Computed values

We ran DFT (r2SCAN) on trigonal CaSc3Al8 [P3m1, No. 156] and found that its energy above the hull (EAH) is 37 meV atom⁻¹, its cohesive energy Ec is 4.03 eV/atom, its DOS(EF) is 0.63 per eV per atom, its unrenormalized Sommerfeld coefficient γ0 is 17.9 mJ/(mol K²) and its calculated density is 2.89 g/cc. We ran DFT (r2SCAN) on hexagonal CaTaB4 [P6/mmm, No. 191] and found that its energy above the hull (EAH) is 0.0 meV atom⁻¹, its cohesive energy Ec is 6.40 eV/atom, its DOS(EF) is 0.30 per eV per atom, its unrenormalized Sommerfeld coefficient γ0 is 4.26 mJ/(mol K²), its calculated density is 7.06 g/cc and its energy of formation including the spin-orbit interaction is -0.593 eV/atom. We ran r2SCAN+rVV10 on rhombohedral La8Ir3PdTe4 [R-3m, No. 166] and found that its energy above the hull (EAH) is 39 meV atom⁻¹, its cohesive energy Ec is 5.73 eV/atom, its DOS(EF) is 0.80 per eV per atom, its unrenormalized Sommerfeld coefficient γ0 is 30.2 mJ/(mol K²), its calculated density is 7.92 g/cc and its energy of formation including the spin-orbit interaction is -1.270 eV/atom. We ran DFT (r2SCAN) on tetragonal Sc4Ni5Al [P4/mmm, No. 123] and found that its energy above the hull (EAH) is 59 meV atom⁻¹, its cohesive energy Ec is 4.78 eV/atom, its DOS(EF) is 0.58 per eV per atom, its unrenormalized Sommerfeld coefficient γ0 is 13.7 mJ/(mol K²) and its calculated density is 5.60 g/cc. When tetragonal Zr3Te [P4_2/n, No. 86] is calculated with DFT (r2SCAN), the energy above the hull (EAH) is 13 meV atom⁻¹, the cohesive energy Ec is 5.40 eV/atom, the DOS(EF) is 0.75 per eV per atom, the unrenormalized Sommerfeld coefficient γ0 is 7.04 mJ/(mol K²), the calculated density is 7.28 g/cc and the energy of formation including the spin-orbit interaction is -0.559 eV/atom. When monoclinic Tl2PbMnCl8 [P2/m, No. 10] is calculated with r2SCAN+U+rVV10, the energy above the hull (EAH) is 121 meV atom⁻¹, the DOS(EF) is 0.27 per eV per atom, the unrenormalized Sommerfeld coefficient γ0 is 7.7 mJ/(mol K²), the calculated density is 4.70 g/cc and the energy of formation including the spin-orbit interaction is -1.078 eV/atom. We ran DFT (r2SCAN) on PrMo6S8 [R-3] and found that its energy above the hull (EAH) is 0.0 meV atom⁻¹, its DOS(EF) is 0.40 per eV per atom, its unrenormalized Sommerfeld coefficient γ0 is 14.2 mJ/(mol K²) and its calculated density is 5.77 g/cc. When trigonal LaSc2 [P-3m1, No. 164] is calculated with DFT (r2SCAN), the energy above the hull (EAH) is 77 meV atom⁻¹, the cohesive energy Ec is 3.92 eV/atom, the DOS(EF) is 0.95 per eV per atom, the unrenormalized Sommerfeld coefficient γ0 is 6.69 mJ/(mol K²) and the calculated density is 4.42 g/cc. When monoclinic SrAsP2 [C2/m, No. 12] is calculated with DFT (r2SCAN), the energy above the hull (EAH) is 35 meV atom⁻¹, the cohesive energy Ec is 3.59 eV/atom, the DOS(EF) is 0.03 per eV per atom, the unrenormalized Sommerfeld coefficient γ0 is 0.24 mJ/(mol K²) and the calculated density is 3.99 g/cc. When ScZr7 [Fm-3m] is calculated with DFT (r2SCAN), the energy above the hull (EAH) is 88 meV atom⁻¹, the cohesive energy Ec is 5.41 eV/atom, the DOS(EF) is 1.43 per eV per atom, the unrenormalized Sommerfeld coefficient γ0 is 26.96 mJ/(mol K²) and the calculated density is 6.07 g/cc. When monoclinic Gd3Cu2Ge4 [C2/m, No. 12] is calculated with DFT (r2SCAN), the energy above the hull (EAH) is 0.0 meV atom⁻¹, the cohesive energy Ec is 4.67 eV/atom, the DOS(EF) is 0.29 per eV per atom, the unrenormalized Sommerfeld coefficient γ0 is 6.03 mJ/(mol K²) and the calculated density is 8.16 g/cc. We ran DFT (r2SCAN) on tetragonal Co4Zn5 [I4/mmm, No. 139] and found that its energy above the hull (EAH) is 66 meV atom⁻¹, its cohesive energy Ec is 2.92 eV/atom, its DOS(EF) is 0.42 per eV per atom, its unrenormalized Sommerfeld coefficient γ0 is 9.00 mJ/(mol K²) and its calculated density is 8.46 g/cc.